First-principles data

With phonons at Γ and the response to a field (r²SCAN), we obtain for pyrochlore yttrium pyrogermanate in Fd-3m a static permittivity, as AMSET was given it of 16.7 and a polar phonon's effective energy of 72 meV. Calculations on rhombohedral YBi$_3$Te$_6$ in R3m with phonons at Γ and the response to a field (r²SCAN+rVV10) yield a static permittivity, as AMSET was given it of 49.5 and a polar phonon's effective energy of 15 meV. Calculations on rhombohedral ZnGaAsS in R3m with phonons at Γ and the response to a field (r²SCAN+rVV10) yield a static permittivity, as AMSET was given it of 10.8 and a polar phonon's effective energy of 38 meV. Calculations on Tl2InGaTe4 in P4/nbm (temperature: 600, bands: hse06, carriers: electrons, doping: 19) with phonons at Γ and the response to a field (r²SCAN+rVV10) yield a static permittivity, as AMSET was given it of 32.6 and a polar phonon's effective energy of 9 meV.